Formula & Symmetry & Method & Remark & Result \\
\hline
Zn2Y & Fd-3m & mBEEF & - & unit cell volume (24 atoms) 457.3 Å³ \\
O3-NaScO2 & - & r2SCAN meta-GGA & - & unit cell volume (hexagonal axes, 12 atoms) 139.2 Å³ \\
InAlSe2 & No. 15 & DFT (PBEsol) & - & unit cell volume 402.3 Å³; number of formula units Z 4 \\
Zr6GaSb & No. 200 & LAK & - & unit cell volume (Z = 1) 180.2 Å³ \\
chromic oxide & No. 167 & r2SCAN+U & - & unit cell volume (hexagonal axes) 291.3 Å³; number of atoms in the cell 30 \\
C8H10BrNO & No. 2 & r2SCAN+D3(BJ) & - & unit cell volume (Z = 2) 400.0 Å³; volume per atom 9.524 Å³ \\
Ga2AlN3 & No. 157 & PET-OMat-S (machine-learned potential) & - & unit cell volume 136.4 Å³; number of formula units Z 2 \\
Cu2CdHfSe4 & No. 39 & r2SCAN meta-GGA & - & unit cell volume (Z = 4) 782.6 Å³ \\
PtPdNiAl & No. 47 & PET-OMat-S (machine-learned potential) & - & unit cell volume (Z = 1) 54.90 Å³; volume per atom 13.73 Å³ \\
BaMoPO6 & No. 149 & r2SCAN meta-GGA & not the ground state & unit cell volume (Z = 1) 123.1 Å³ \\
Co2Ag & No. 164 & EAM (force field) & - & unit cell volume 79.70 Å³; number of formula units Z 2; volume per atom 13.28 Å³ \\
BiGa2S4 & No. 126 & r2SCAN meta-GGA & - & unit cell volume (28 atoms) 698.6 Å³; volume per atom 24.95 Å³ \\
Si5CGe4 & No. 160 & SevenNet-0 (machine-learned potential) & - & unit cell volume (hexagonal axes, 30 atoms) 583.4 Å³ \\
Zr6Mn7Ga8Sn8 & I4/mmm & DFT (PBE) & - & unit cell volume (58 atoms) 1093 Å³ \\
Bi4GeS7 & No. 164 & HSE06+D3 & - & unit cell volume 285.2 Å³; number of formula units Z 1; volume per atom 23.77 Å³ \\
Ga2PN & No. 115 & DFT-LDA & - & unit cell volume (4 atoms) 61.52 Å³; volume per atom 15.38 Å³ \\